Formula, Space group, Case, Theory, Remark, Result
CdSb₂, "I4₁22, no. 98", "+1.5% (110) biaxial strain, out-of-plane dimension fixed", DFT-PBEsol, -, electronic density of states near the Fermi level (within about 0.2 eV) 0.156 states/eV per atom; E_strained − E_unstrained 3.827 meV/atom; avg. in-plane stress (+ = tension) 1.270 GPa
Ca₂RuAsO₆, "C2/m, no. 12", -, DFT-PBEsol, -, electronic density of states near the Fermi level (within about 0.2 eV) 0.370 states/eV per atom; spin polarization P close to the Fermi level -75.55 %; largest on-site spin moment 0.688 μB
TiRh3, Pm-3m, +1.5% uniaxial strain along [001], rMS-RPBEl, -, "electronic density of states near the Fermi level (within about 0.2 eV) 0.857 states/eV per atom; average band velocity magnitude at EF 4.161 10⁵ m/s; E_strained − E_unstrained 2.250 meV/atom; uniaxial stress (+ tensile, − compressive) 3.789 GPa"
Ag₂Co₂PtAl₅, "C2/m, no. 12", -, DFT-PBEsol, -, electronic density of states near the Fermi level (within about 0.2 eV) 0.441 states/eV per atom
TaNiSi, "F4̄3m, no. 216", at p = 20 GPa, LAK, -, electronic density of states near the Fermi level (within about 0.2 eV) 0.612 states/eV per atom; average band velocity magnitude at EF 4.335 10⁵ m/s
CrIr₅, "Cmmm, no. 65", -, DFT-r2SCAN, doubtful: two programs disagree under PBEsol, electronic density of states near the Fermi level (within about 0.2 eV) 0.729 states/eV per atom; largest on-site spin moment 2.341 μB
Nb₆FeBi₂, "P6̄2m, no. 189", (112̄0)-plane biaxial strain: -1.5%, DFT-PBEsol, -, electronic density of states near the Fermi level (within about 0.2 eV) 0.759 states/eV per atom; E_strained − E_unstrained 4.868 meV/atom; avg. in-plane stress (+ = tension) -2.983 GPa
VZn₇, "Fm3̄m, no. 225", -, DFT-HSE06, -, electronic density of states near the Fermi level (within about 0.2 eV) 0.200 states/eV per atom
SrSn₅, "P6/mmm, no. 191", -, DFT-HSE06, -, electronic density of states near the Fermi level (within about 0.2 eV) 0.393 states/eV per atom
Mg₂Pd, "I4/mcm, no. 140", -, N12-SX, doubtful, electronic density of states near the Fermi level (within about 0.2 eV) 0.182 states/eV per atom
Ta₂Nb₂CN, "P3m1, no. 156", (0001)-plane biaxial strain: +1%, DFT-HSE06, -, electronic density of states near the Fermi level (within about 0.2 eV) 0.316 states/eV per atom; E_strained − E_unstrained 4.410 meV/atom; avg. in-plane stress (+ = tension) 4.893 GPa
FePd₃Cu, "Cmcm, no. 63", "(001) slab, 3.9 Å thick film", DFT-PBEsol, -, electronic density of states near the Fermi level (within about 0.2 eV) 0.926 states/eV per atom; spin polarization P close to the Fermi level -58.60 %; largest on-site spin moment 3.321 μB
Ag₂GeSbS₄, "Pmn2₁, no. 31", "(010) slab, 12.0 Å thick film", DFT-r2SCAN, -, electronic density of states near the Fermi level (within about 0.2 eV) 0.135 states/eV per atom
HfCoSi₂, "Cmcm, no. 63", "(001) slab, 13.6 Å thick film", GAM, -, electronic density of states near the Fermi level (within about 0.2 eV) 0.505 states/eV per atom
CrB-type YGe, -, under uniaxial strain of -3.6% in the [100] direction, optB88-vdW, -, "electronic density of states near the Fermi level (within about 0.2 eV) 0.571 states/eV per atom; average band velocity magnitude at EF 4.218 10⁵ m/s; uniaxial stress (+ tensile, − compressive) -3.555 GPa"
LaPdMnGe₂, "I4̄m2, no. 119", (110)-plane biaxial strain: +2%, DFT-HSE06, -, electronic density of states near the Fermi level (within about 0.2 eV) 0.248 states/eV per atom; spin polarization P close to the Fermi level 8.60 %; largest on-site spin moment 4.348 μB; E_strained − E_unstrained 8.310 meV/atom; avg. in-plane stress (+ = tension) 3.292 GPa
Eu₂PtCuAl₄, "Amm2, no. 38", -, PBEsol+U+SOC, -, electronic density of states near the Fermi level (within about 0.2 eV) 0.498 states/eV per atom; largest on-site spin moment 6.706 μB; largest absolute orbital contribution to an atom's magnetic moment 0.051 μB
Mo3WN2, Pmm2, -1% uniaxial strain along [001], MN15-L, -, electronic density of states near the Fermi level (within about 0.2 eV) 0.345 states/eV per atom
Ba₂TaO₄, "I4/mmm, no. 139", -, DFT-r2SCAN, -, electronic density of states near the Fermi level (within about 0.2 eV) 0.304 states/eV per atom
TiV5Sn2, P-4m2, -, MS-B86bl, -, electronic density of states near the Fermi level (within about 0.2 eV) 1.462 states/eV per atom
VRhSb, "F4̄3m, no. 216", -, optPBE-vdW, -, electronic density of states near the Fermi level (within about 0.2 eV) 0.969 states/eV per atom; average band velocity magnitude at EF 1.430 10⁵ m/s; spin polarization P close to the Fermi level 99.92 %; largest on-site spin moment 1.131 μB
BaAl₂AgSi, "I4mm, no. 107", -, DFT-r2SCAN, -, "electronic density of states near the Fermi level (within about 0.2 eV) 0.270 states/eV per atom; isotropically averaged Drude plasma energy 3.693 eV; Drude plasma frequency for light polarized in the basal plane 4.421 eV; ħω_p,c 1.354 eV; product of resistivity and electron mean free path, averaged over directions 26.90 10⁻¹⁶ Ω m²; ρλ figure of merit for basal-plane transport 18.83 10⁻¹⁶ Ω m²"
La2ZnAgGe2, P-6m2, -, MS-B86bl, -, electronic density of states near the Fermi level (within about 0.2 eV) 0.827 states/eV per atom
Fe₂Co₂Ge, -, "slab model of the (0001) surface, about 12 Å thick, orientation given in the ordered crystal's axes, with nickel in place of the outermost iron", DFT-r2SCAN, -, electronic density of states near the Fermi level (within about 0.2 eV) 0.597 states/eV per atom; spin polarization P close to the Fermi level -40.64 %; largest on-site spin moment 2.874 μB